Task: estimate the r²SCAN result for Sr<sub>6</sub>V<sub>9</sub>O<sub>2</sub>S<sub>22</sub> (P-1, #2).
Answer: single-crystal elastic constant C45 0.8 GPa, single-crystal elastic constant C46 0.1 GPa and single-crystal elastic constant C56 3.2 GPa

Q: What does r2SCAN+rVV10 give for C<sub>9</sub>H<sub>7</sub>NaO<sub>7</sub> (P-1, #2)?
A: The single-crystal elastic constant C24 is 2.2 GPa, the single-crystal elastic constant C25 is -8.1 GPa, the single-crystal elastic constant C26 is -4.5 GPa, the single-crystal elastic constant C34 is 6.4 GPa, the single-crystal elastic constant C35 is -21.7 GPa and the single-crystal elastic constant C36 is -6.6 GPa.

Q: What does r²SCAN give for Mg<sub>2</sub>Fe<sub>3</sub>Sb (R-3m, #166)?
A: The single-crystal elastic constant C11 is 167 GPa, the single-crystal elastic constant C12 is 62.9 GPa, the single-crystal elastic constant C13 is 47.0 GPa, the single-crystal elastic constant C33 is 183 GPa, the single-crystal elastic constant C44 is 52.8 GPa and the single-crystal elastic constant C14 is 12.1 GPa.

Task: estimate the r²SCAN result for Li2CdSnS4 (Pmn21).
Answer: single-crystal elastic constant C44 13.7 GPa, single-crystal elastic constant C55 14.3 GPa and single-crystal elastic constant C66 14.3 GPa

Q: What does r2SCAN+rVV10 give for C5H11Cl3GaN (P-1)?
A: The single-crystal elastic constant C45 is 1.2 GPa, the single-crystal elastic constant C46 is 0.1 GPa and the single-crystal elastic constant C56 is -0.2 GPa.

Task: estimate the r²SCAN result for Ba2Sb2O5 (P21/c).
Answer: single-crystal elastic constant C44 32.9 GPa, single-crystal elastic constant C55 23.1 GPa, single-crystal elastic constant C66 19.7 GPa, single-crystal elastic constant C15 -9.4 GPa, single-crystal elastic constant C25 -11.9 GPa and single-crystal elastic constant C35 -17.2 GPa

Task: estimate the r²SCAN result for Cu<sub>2</sub>InBSe<sub>4</sub> (I-4, #82).
Answer: single-crystal elastic constant C11 103 GPa, single-crystal elastic constant C12 56.7 GPa, single-crystal elastic constant C13 62.7 GPa, single-crystal elastic constant C33 107 GPa, single-crystal elastic constant C44 42.4 GPa and single-crystal elastic constant C66 40.6 GPa

Q: What does r²SCAN give for V<sub>3</sub>Al (P4/mmm, #123)?
A: The single-crystal elastic constant C11 is 244 GPa, the single-crystal elastic constant C12 is 98.3 GPa, the single-crystal elastic constant C13 is 88.4 GPa, the single-crystal elastic constant C33 is 215 GPa, the single-crystal elastic constant C44 is 101 GPa and the single-crystal elastic constant C66 is 102 GPa.